DFT results

## ZrIBr (P-3m1)
r²SCAN+rVV10 results
computed isolated monolayer bandgap: 0.99 eV